{"formula": "Ruddlesden–Popper Ti₂Sr₃O₇", "case": "+1.5% shear strain between [100] and [001]", "xc": "PET-OMat-S (machine-learned potential)", "strain-induced change in total energy [meV atom⁻¹]": 0.720, "shear component of the stress tensor [GPa]": 1.167}
{"formula": "trigonal In₄NAs₃", "sg": "No. 156", "case": "+1% uniaxial strain along [0001]", "xc": "GFN1-xTB (tight binding)", "strain-induced change in total energy [meV atom⁻¹]": 0.690, "stress along the uniaxial loading direction (positive for tension) [GPa]": 0.692}
{"formula": "antiperovskite SnBa₃O", "sg": "No. 221", "case": "+1.5% uniaxial strain along [001]", "xc": "DFT-r2SCAN", "strain-induced change in total energy [meV atom⁻¹]": 1.153, "stress along the uniaxial loading direction (positive for tension) [GPa]": 0.872}
{"formula": "rhombohedral TiBaO₃", "sg": "No. 160", "case": "+1.6% biaxial strain in the (11-20) plane", "xc": "DFT-PBEsol", "strain-induced change in total energy [meV atom⁻¹]": 5.178, "average in-plane stress (tensile positive) [GPa]": 3.903}
{"formula": "monoclinic TlAuBr₄", "sg": "No. 12", "case": "-2.25% biaxial strain in the (010) plane, other dimensions held", "xc": "r²SCAN+rVV10", "strain-induced change in total energy [meV atom⁻¹]": 4.371, "average in-plane stress (tensile positive) [GPa]": -1.014}
{"formula": "orthorhombic Mo₃WS₂Te₆", "sg": "No. 44", "case": "+1.5% biaxial strain in the (010) plane", "xc": "rev-vdW-DF2", "remark": "doubtful: two programs disagree under rev-vdW-DF2", "strain-induced change in total energy [meV atom⁻¹]": 5.357}
{"formula": "trigonal Ga₈P₄As₃Sb", "sg": "No. 156", "case": "+1% uniaxial strain along [11-20]", "xc": "DFT-PBEsol", "strain-induced change in total energy [meV atom⁻¹]": 0.732, "stress along the uniaxial loading direction (positive for tension) [GPa]": 1.150}
{"formula": "monoclinic ZnAg₂SiO₄", "sg": "No. 7", "case": "-1% uniaxial strain along [001]", "xc": "DFT-PBEsol", "strain-induced change in total energy [meV atom⁻¹]": 0.175, "stress along the uniaxial loading direction (positive for tension) [GPa]": -0.441}
{"formula": "triclinic OsSi₄P₄", "sg": "No. 1", "case": "-3% uniaxial strain along [010]", "xc": "DFT-PBEsol", "strain-induced change in total energy [meV atom⁻¹]": 10.10, "stress along the uniaxial loading direction (positive for tension) [GPa]": -6.405}
{"formula": "Al2BAs3", "sg": "I-4m2", "case": "+0.75% biaxial strain in the (001) plane", "xc": "DFT-r2SCAN", "strain-induced change in total energy [meV atom⁻¹]": 1.040, "average in-plane stress (tensile positive) [GPa]": 1.123}
{"formula": "AlGaS2Te", "sg": "Pmm2", "case": "+1.5% shear strain between [100] and [001]", "xc": "SevenNet-l3i5+D3(BJ) (machine-learned potential)", "strain-induced change in total energy [meV atom⁻¹]": 0.329, "shear component of the stress tensor [GPa]": 0.281}
{"formula": "trigonal BaGe₄O₉", "sg": "No. 150", "case": "+1.6% biaxial strain in the (11-20) plane", "xc": "DFT-r2SCAN", "strain-induced change in total energy [meV atom⁻¹]": 3.733, "average in-plane stress (tensile positive) [GPa]": 2.784}
{"formula": "rhombohedral ZnCd₃S₂Te₂", "sg": "No. 160", "case": "+0.5% biaxial strain in the (0001) plane", "xc": "DFT-PBEsol", "strain-induced change in total energy [meV atom⁻¹]": 0.389, "average in-plane stress (tensile positive) [GPa]": 0.450}
{"formula": "Ag4Cl3Br", "sg": "I-42m", "case": "+1.5% uniaxial strain along [001], other dimensions held", "xc": "DFT-r2SCAN", "strain-induced change in total energy [meV atom⁻¹]": 0.650, "stress along the uniaxial loading direction (positive for tension) [GPa]": 0.508}
{"formula": "cubic PbMgBa₆O₂", "sg": "No. 225", "case": "-1% biaxial strain in the (001) plane", "xc": "PET-MAD-S 1.6 (machine-learned potential)", "strain-induced change in total energy [meV atom⁻¹]": 1.611, "average in-plane stress (tensile positive) [GPa]": -0.763}
{"formula": "Al2PAs", "sg": "P3m1", "case": "+1.5% uniaxial strain along [0001]", "xc": "SevenNet-0+D3(BJ) (machine-learned potential)", "strain-induced change in total energy [meV atom⁻¹]": 1.679, "stress along the uniaxial loading direction (positive for tension) [GPa]": 1.709}
{"formula": "trigonal Mo₂W₂S₇Se", "sg": "No. 156", "case": "+1.5% biaxial strain in the (0001) plane, other dimensions held", "xc": "r²SCAN+D3(BJ)", "strain-induced change in total energy [meV atom⁻¹]": 7.381, "average in-plane stress (tensile positive) [GPa]": 4.199}
{"formula": "B3 BeS", "case": "-1% uniaxial strain along [110]", "xc": "DFT (LDA)", "strain-induced change in total energy [meV atom⁻¹]": 0.858, "stress along the uniaxial loading direction (positive for tension) [GPa]": -1.802}
{"formula": "tetragonal CoLaGe", "sg": "No. 129", "case": "-2.25% biaxial strain in the (001) plane", "xc": "rVV10", "remark": "doubtful", "strain-induced change in total energy [meV atom⁻¹]": 8.670}
{"formula": "tetragonal Al₂Cu₄Y", "sg": "No. 139", "case": "-3.6% biaxial strain in the (001) plane", "xc": "PET-MAD-S 1.6 (machine-learned potential)", "strain-induced change in total energy [meV atom⁻¹]": 36.40, "average in-plane stress (tensile positive) [GPa]": -11.80}
{"formula": "Zn2STe", "sg": "P3m1", "case": "+3% uniaxial strain along [0001]", "xc": "DFT (LDA)", "strain-induced change in total energy [meV atom⁻¹]": 6.696, "stress along the uniaxial loading direction (positive for tension) [GPa]": 3.097}
{"formula": "Ca2ZnNSb", "sg": "P21/m", "case": "-0.5% biaxial strain in the (100) plane", "xc": "DFT-r2SCAN", "strain-induced change in total energy [meV atom⁻¹]": 0.432, "average in-plane stress (tensile positive) [GPa]": -0.562}
{"formula": "rhombohedral HgCdSeTe", "sg": "No. 160", "case": "+3% biaxial strain in the (0001) plane, other dimensions held", "xc": "DFT-r2SCAN", "strain-induced change in total energy [meV atom⁻¹]": 17.37, "average in-plane stress (tensile positive) [GPa]": 2.687}
{"formula": "tetragonal Ga₃InP₂Sb₂", "sg": "No. 115", "case": "-3% biaxial strain in the (001) plane, other dimensions held", "xc": "DFT (LDA)", "strain-induced change in total energy [meV atom⁻¹]": 23.00, "average in-plane stress (tensile positive) [GPa]": -5.256}